rVV10 gives a two-dimensional structure of monoclinic Se10 Sn1 Zr4 (space group #12) (1-layer-thick film) a cleavage energy Ecl of 0.4 J m⁻².